crystal; symmetry; theory; result
Ca2H3; P-3m1; r²SCAN+rVV10; "conventional cell volume 70.85 Å³; number of atoms in the cell 5"
TbNi4In; F-43m, no. 216; DFT-r2SCAN; "conventional cell volume 340.8 Å³; number of formula units Z 4; volume per atom 14.20 Å³"